DFT results

Calculations on C6H7CdI2NO (space group P-1, triclinic) with HSE06 yield a calculated band gap of 3.65 eV.

With r²SCAN, we obtain for GaNa2IO6 (space group P21/c, monoclinic) a calculated band gap of 1.87 eV.

Calculations on CoCuF7 (space group Imma, orthorhombic) with HSE06 yield a calculated band gap of 2.41 eV.

Calculations on MoZrHf2Se8 (space group C2/m, monoclinic) with r²SCAN (remark: not the ground state) yield a calculated band gap of 0.00 eV.

Calculations on TlYO3 (space group P-3c1) with G0W0 with spin-orbit coupling yield a calculated band gap of 2.38 eV.

With r²SCAN, we obtain for MgZr3Ni8 (space group R3m) a calculated band gap of 0.00 eV.

With r²SCAN, we obtain for Ga3AuY (space group I4mm, tetragonal) a calculated band gap of 0.00 eV.

With HSEsol, we obtain for La3Te4 (space group I-43d, cubic) a calculated band gap of 0.00 eV.

Calculations on KIrF6 (space group R-3) with HSE06 yield a calculated band gap of 1.99 eV.

Calculations on Ti4AgSe8 (space group R-3m, rhombohedral) with HSE06 yield a calculated band gap of 0.00 eV.

With HSE06, we obtain for KSb4O6I (space group P6/mmm, hexagonal) a calculated band gap of 3.36 eV.

With MS-B86bl, we obtain for Hf2VSe4Te2 (space group Cm) a calculated band gap of 0.00 eV.